Computed values

formula  space group  functional  result
orthorhombic Dy<sub>2</sub>PdGe<sub>6</sub>  #64  r2SCAN  V/N 19.7 Å³/atom
orthorhombic La<sub>3</sub>Ni<sub>2</sub>Zn<sub>2</sub>Si<sub>4</sub>  #71  r2SCAN  Ni–Si nearest-neighbor distance 2.36 Å; Si–Si nearest-neighbor distance 2.38 Å; Zn–Si nearest-neighbor distance 2.42 Å; La–Ni nearest-neighbor distance 3.08 Å; La–Si nearest-neighbor distance 3.22 Å